compound & symmetry & method & remark & most negative phonon frequency [cm-1] \\
\hline
BaSr₂PtO₆ & P2₁/c, #14 & r2SCAN meta-GGA & has imaginary modes & -81 \\